DFT results

r²SCAN, quasi-harmonic to first order, at constant pressure, with the electrons' part, if any run on BeGa₂O₄ in I4̄2d, tetragonal finished: Cp(300 K) from r2SCAN = 117.6 J/(mol K)